Computed values

Task: estimate the a learned potential, on a structure that the potential relaxed and DFT didn't result for Pt₃Se₈Zn₂ [R3̄m].
Answer: volume by a learned potential, on a structure that it relaxed and DFT didn't 21.29 Å³ per atom, formation energy by a learned potential, on a structure that it relaxed and DFT didn't -0.415 eV per atom and energy above rivals by a learned potential, on a structure that it relaxed and DFT didn't 154 meV per atom